DFT results

r²SCAN run on PdPt₄Rh₃ (I4/mmm) finished: ω_p = 6.36 eV, RMS Fermi velocity = 4.10 ×10⁵ m/s, ρ_0 × λ = 5.97 ×10⁻¹⁶ Ω m², lowest Drude plasma frequency = 5.77 eV, Drude plasma energy (maximum over directions) = 6.64 eV, product of resistivity and electron mean free path along the most favourable axis = 5.45 ×10⁻¹⁶ Ω m²